formula; space group; case; functional; remark; result
Dy3NSe3; Pnma, No. 62; -; r2SCAN; -; V/N 23.1 Å³ per atom
Pt5Fe; P4/mmm, No. 123; -; BEEF-vdW; -; "average DOS within approximately ±0.2 eV of the Fermi level 1.396 states/eV per atom; spin polarization around the Fermi energy -5.90 %; largest local spin magnetic moment μ_spin 3.063 μB; local orbital moment on the most magnetic species 0.063 μB"
amorphous SiO2; -; interstitial Zn, mean over sites; HSE06; "this method failed its lab check; a learned potential made the glass; HSE06 spreads holes too much in silica"; "charge-state transition level (+1/+2) referenced to the VBM 2.86 eV; charge-state transition level (+1/+2) under the CBM 4.64 eV; charge-state transition level (0/+1) referenced to the VBM 3.41 eV; charge-state transition level (0/+1) under the CBM 4.08 eV"
GaNi2Ti2Sb; I-42d, No. 122; (112) surface, outermost layer Ti, subsurface Ti and 2 Ni, from the bulk band edges; HSE06; -; conduction band minimum below the vacuum level 3.31 eV
VGdO4; I41/amd, No. 141; neutral point defect Va_V, under vanadium-rich conditions; r2SCAN; -; "ΔEf without atomic relaxation 17.49 eV; change in net magnetic moment 1 μB"
NpU2Tl3S6; C2/m, No. 12; -; HSE06; -; calculated band gap 0.81 eV
Pb(BF4)2; C2/m; -; r2SCAN; -; "E_above_hull 0.0 meV/atom; E_coh 5.01 eV atom⁻¹; volumetric mass density 4.90 g/cm3; formation enthalpy with spin-orbit coupling -2.949 eV atom⁻¹"
Cu3SiO4; I-42m; -; r2SCAN; has imaginary modes; most imaginary phonon frequency -147 1/cm
hexagonal Hf(0001)/hexagonal Pt2Si3(0001); -; -; r2SCAN+rVV10; -; "work of separation (WoS) 4.17 J/m²; minimum interfacial distance 2.57 Å; work function difference (Hf minus Pt2Si3) 0.13 eV"
V4C; I41/amd; -; r2SCAN; -; "bare plasma frequency ωpl 2.31 eV; rms electron group velocity at EF 2.21 ×10⁵ m/s; ρ0 × λ 21.7 ×10⁻¹⁶ Ω m²; minimum plasma energy ħω_p 1.77 eV; largest principal value of ωp 2.54 eV; product of bulk resistivity and mean free path (ρ0λ) along the optimal axis 18.2 ×10⁻¹⁶ Ω m²"
Al7NP3As3; R3m, No. 160; -; r2SCAN; -; calculated minimum vertical band gap 0.580 eV
CuBaO2Br; Cmcm, No. 63; -; r2SCAN; -; "mean atoms-in-molecules (AIM) basin volume for Ba 25.7 Å³; mean atoms-in-molecules (AIM) basin volume for Cu 11.9 Å³; mean atoms-in-molecules (AIM) basin volume for O 15.3 Å³; mean atoms-in-molecules (AIM) basin volume for Br 41.0 Å³"
Ir3CoY2P4; P-4m2, No. 115; -; r2SCAN; -; "bare plasma frequency ωpl 3.03 eV; rms electron group velocity at EF 3.60 ×10⁵ m/s; ρ0 × λ 22.3 ×10⁻¹⁶ Ω m²; minimum plasma energy ħω_p 2.45 eV; largest principal value of ωp 3.29 eV; product of bulk resistivity and mean free path (ρ0λ) along the optimal axis 19.7 ×10⁻¹⁶ Ω m²"
PtSrO3; Cmcm, No. 63; -; B3LYP; -; calculated band gap 3.05 eV
SnSi3C2Ge2; P3m1; neutral Si vacancy (site 6 of 6), 48-atom cell; PBEsol; -; average DOS within approximately ±0.4 eV of the Fermi level 0.148 states/eV per atom
AlAg3Sc4; R-3m, No. 166; -; r2SCAN; -; "EFG Vzz (Al) -0.36 ×10²¹ V/m²; Al-site field-gradient asymmetry parameter 0.00; modulus of the aluminum nuclear quadrupole coupling e²Qq/h 1.29 MHz; highest nuclear quadrupole resonance frequency of aluminum 0.388 MHz"